Crystal; Space group; Method; Result
ZrTiAg₄; P4/mmm; DFT (r2SCAN); "energy above the ground-state hull 69 meV/atom; cohesive energy (E_coh) 3.63 eV atom⁻¹; total density of states (TDOS) at EF 0.33 per eV per atom; Sommerfeld parameter γ from the bare DOS at EF 4.74 mJ/(mol K²); D_calc 8.78 g/cc"
Mg₃Bi; Pm3̄m; DFT (r2SCAN); "energy above the ground-state hull 94 meV/atom; cohesive energy (E_coh) 1.96 eV atom⁻¹; total density of states (TDOS) at EF 0.37 per eV per atom; Sommerfeld parameter γ from the bare DOS at EF 3.48 mJ/(mol K²); D_calc 4.88 g/cc; ΔEf with SOC -0.084 eV atom⁻¹"
Ca₃Ni₈Cu; R3m; DFT (r2SCAN); "energy above the ground-state hull 67 meV/atom; cohesive energy (E_coh) 4.00 eV atom⁻¹; total density of states (TDOS) at EF 0.67 per eV per atom; Sommerfeld parameter γ from the bare DOS at EF 19.0 mJ/(mol K²); D_calc 6.42 g/cc"
Sc4CS; C2/m; DFT (r2SCAN); "energy above the ground-state hull 65 meV/atom; cohesive energy (E_coh) 5.42 eV atom⁻¹; total density of states (TDOS) at EF 0.59 per eV per atom; Sommerfeld parameter γ from the bare DOS at EF 8.28 mJ/(mol K²); D_calc 3.17 g/cc"
MgPd₄Pt₃; C2/m; DFT (r2SCAN); "energy above the ground-state hull 62 meV/atom; cohesive energy (E_coh) 4.65 eV atom⁻¹; total density of states (TDOS) at EF 1.35 per eV per atom; Sommerfeld parameter γ from the bare DOS at EF 25.44 mJ/(mol K²); D_calc 14.19 g/cc; ΔEf with SOC -0.263 eV atom⁻¹"
Ba₃Pd₃Ge; Cmcm; DFT (r2SCAN); "energy above the ground-state hull 89 meV/atom; cohesive energy (E_coh) 3.78 eV atom⁻¹; total density of states (TDOS) at EF 0.68 per eV per atom; Sommerfeld parameter γ from the bare DOS at EF 11.13 mJ/(mol K²); D_calc 6.92 g/cc"
MnAg2Au; I-4m2; DFT (r2SCAN); "energy above the ground-state hull 77 meV/atom; cohesive energy (E_coh) 3.19 eV atom⁻¹; total density of states (TDOS) at EF 0.33 per eV per atom; Sommerfeld parameter γ from the bare DOS at EF 3.12 mJ/(mol K²); D_calc 11.46 g/cc; ΔEf with SOC -0.101 eV atom⁻¹"
YSc₃Ag₂; Pmc2₁; DFT (r2SCAN); "energy above the ground-state hull 14 meV/atom; cohesive energy (E_coh) 3.85 eV atom⁻¹; total density of states (TDOS) at EF 0.71 per eV per atom; Sommerfeld parameter γ from the bare DOS at EF 10.08 mJ/(mol K²); D_calc 5.25 g/cc"
Fe₂GeP; P2₁/c; DFT (r2SCAN); "energy above the ground-state hull 83 meV/atom; cohesive energy (E_coh) 4.32 eV atom⁻¹; total density of states (TDOS) at EF 0.51 per eV per atom; Sommerfeld parameter γ from the bare DOS at EF 4.80 mJ/(mol K²); D_calc 7.17 g/cc"
Zr₃Ti₃NiAs₂; P6̄2m; DFT (r2SCAN); "energy above the ground-state hull 0.0 meV/atom; cohesive energy (E_coh) 5.46 eV atom⁻¹; total density of states (TDOS) at EF 0.75 per eV per atom; Sommerfeld parameter γ from the bare DOS at EF 16.02 mJ/(mol K²); D_calc 6.61 g/cc"
Pd₅Ge; C2/m; DFT (r2SCAN); "energy above the ground-state hull 0.0 meV/atom; cohesive energy (E_coh) 4.37 eV atom⁻¹; total density of states (TDOS) at EF 0.48 per eV per atom; Sommerfeld parameter γ from the bare DOS at EF 6.84 mJ/(mol K²); D_calc 11.2 g/cc"
Sr₂Pd₄CuSi₃; P4̄m2; DFT (r2SCAN); "energy above the ground-state hull 46 meV/atom; cohesive energy (E_coh) 4.45 eV atom⁻¹; total density of states (TDOS) at EF 0.48 per eV per atom; Sommerfeld parameter γ from the bare DOS at EF 11.4 mJ/(mol K²); D_calc 6.72 g/cc"